[SCAN] ordered Si0.3Ge0.7 in I-4m2, No. 119: calculated energy gap = 0.54 eV
[r²SCAN+rVV10] β-Mo2N(101)/chalcopyrite CuInTe2(110) interface: shortest nearest-neighbour distance across the interface = 2.63 angstrom, dipole potential step across the interface = -0.57 eV
[r²SCAN+rVV10] W4Al3B4 in Immm, No. 71: volume = 11.3 Å³ per atom
[r²SCAN0] CsAlO2 in P2/m: calculated energy gap = 6.96 eV